Calculated properties

Ba2ZnAl [Imm2] was studied in PBEsol (remark: doubtful: the k-mesh, or the interpolation on it, may be too coarse), where its average DOS within approximately ±0.2 eV of the Fermi level equals 0.746 states/eV per atom and its Fermi velocity averaged over the Fermi surface equals 3.673 10⁵ m/s.

TiSi2Se6 [P-31m] was studied in r²SCAN, where its average DOS within approximately ±0.2 eV of the Fermi level equals 0.215 states/eV per atom.